Task: estimate the DFT-LDA result for Sr2TiSnO6 (I4/m).
Answer: calculated band gap 3.20 eV

Task: estimate the GW (G₀W₀@r2SCAN) result for CdMgSi2As4 (#82).
Answer: calculated band gap 2.09 eV

Q: What does HSE give for a random alloy of Al0.933V0.067Sb (F-43m)?
A: The calculated band gap is 1.14 eV.

Task: estimate the HSE result for GeTe3O8 (Ia-3).
Answer: calculated band gap 4.68 eV

Task: estimate the HSE result for LaRh2GaSi (I4mm).
Answer: calculated band gap 0.00 eV

Q: What does HSE give for ZrTh3C4 (#166)?
A: The calculated band gap is 0.00 eV.

Task: estimate the GGA-PBEsol result for Cd3MgTe4 (#38).
Answer: calculated band gap 0.98 eV

Task: estimate the r²SCAN result for tetragonal BaC2 (#139).
Answer: calculated band gap 1.94 eV

Task: estimate the r2SCANh result for COS (#160).
Answer: calculated band gap 6.07 eV

Q: What does HSE give for GaIn2Cu3Se6 (#5)?
A: The calculated band gap is 1.00 eV.

Q: What does r²SCAN give for Sn3Si2GeN8 (Cm) (at 5 GPa)?
A: The calculated band gap is 1.74 eV.

Task: estimate the GGA-PBEsol result for Al5Cu(110) (#47) (4.5 Å film).
Answer: calculated band gap 0.00 eV